DFT results

Formula  Space group  Functional  Result
Fr₂BiInI₆  Fm3̄m  r2SCAN+rVV10  volume of the unit cell (40 atoms) 1919 Å³
sulfuric anhydride (SO₃)  P2₁/c  SevenNet-0+D3(BJ) (machine-learned potential)  volume of the unit cell (16 atoms) 216.4 Å³
AgCoF₆  P1̄  r2SCAN+U  volume of the unit cell (Z = 1) 98.24 Å³
Ca2GeTe2F2  P-4m2  SCAN+rVV10  volume of the unit cell (Z = 1) 162.1 Å³
La₆Al₁₆Sn₁₆Sb₂₁  P3̄m1  DFT-r2SCAN  volume of the unit cell (Z = 1) 1884 Å³; volume per atom 31.94 Å³
Sr₂PtAg  P2₁/m  DFT-r2SCAN  volume of the unit cell (Z = 2) 228.2 Å³; volume per atom 28.53 Å³
Os₃Si  Fm3̄m  DFT-r2SCAN  volume of the unit cell (Z = 4) 221.1 Å³; volume per atom 13.82 Å³
Cd2Te3I2Br2  P-3m1  r2SCAN+rVV10  volume of the unit cell (Z = 1) 298.9 Å³
BaAgInGa2  Imm2  DFT-r2SCAN  volume of the unit cell (Z = 2) 246.4 Å³
Cu₃NO₃Se  R3c  MACE-MPA-0 (machine-learned potential)  volume of the unit cell (hexagonal axes, Z = 6) 630.2 Å³
KGaPbS₄  I4̄  SevenNet-l3i5 (machine-learned potential)  volume of the unit cell 447.4 Å³; number of atoms in the cell 14
KAgC₂  P4₂/mmc  DFT-PBEsol  volume of the unit cell 195.6 Å³; number of formula units Z 2
C₂₆H₄₈N₂O₄  P1̄  r2SCAN+rVV10  volume of the unit cell (Z = 1) 626.4 Å³
Ni₃Te₄  C2/m  r2SCAN+rVV10  volume of the unit cell 280.7 Å³; number of atoms in the cell 14; volume per atom 20.05 Å³
TeSeO₄  Pmm2  rev-vdW-DF2  volume of the unit cell 187.2 Å³; number of formula units Z 2; volume per atom 15.60 Å³
Co2ZrSi2  Fmmm  DFT-r2SCAN  volume of the unit cell (Z = 4) 265.6 Å³; volume per atom 13.28 Å³
In3Al2P2Bi3  R3m  r2SCAN+SOC  volume of the unit cell (hexagonal axes, Z = 3) 919.5 Å³
TiPd5Au2  I4/mmm  DFT-r2SCAN  volume of the unit cell (Z = 2) 248.2 Å³; volume per atom 15.51 Å³
LuZrSi₂  Amm2  DFT-PBEsol  volume of the unit cell (8 atoms) 145.5 Å³
Ca₂MgSn₂S₅  R3̄m  r2SCAN+rVV10  volume of the unit cell (hexagonal axes) 676.8 Å³; number of atoms in the cell 30
CoPd  P6̄m2  DFT-PBEsol  volume of the unit cell (2 atoms) 25.65 Å³
A15 Nb₃Pb  -  DFT-PBEsol  volume of the unit cell (8 atoms) 149.1 Å³
InScN₂  Pna2₁  DFT-PBE  volume of the unit cell 247.4 Å³; number of formula units Z 4
Ca₂AgSi  Fm3̄m  vdW-DF-cx  volume of the unit cell 368.3 Å³; number of atoms in the cell 16; volume per atom 23.02 Å³
NiMnTe₃  R3̄  r2SCAN+rVV10  volume of the unit cell (hexagonal axes) 693.9 Å³; number of atoms in the cell 30
Ba₂Ga₂O₅  Pbca  DFT-r2SCAN  volume of the unit cell 1145 Å³; number of formula units Z 8
Ge2Te3  Pnma  rev-vdW-DF2  volume of the unit cell 609.3 Å³; number of atoms in the cell 20
Sr(BrO₃)₂·H₂O  C2/c  r2SCAN+rVV10  volume of the unit cell 613.9 Å³; number of formula units Z 4
Hf₂Fe₂IrRhAlIn  I2₁2₁2₁  DFT-HSE06  volume of the unit cell 484.8 Å³; number of formula units Z 4; volume per atom 15.15 Å³
Bi2O(SeO3)(SeO4)  C2/c  HSE06+D3  volume of the unit cell (Z = 8) 1412 Å³
La₂NiSnO₆  P2₁/c  r2SCAN+U  volume of the unit cell 259.0 Å³; number of formula units Z 2
LaBi₂Cu₃O₃S₃  Pmmn  DFT-r2SCAN  volume of the unit cell (Z = 2) 393.1 Å³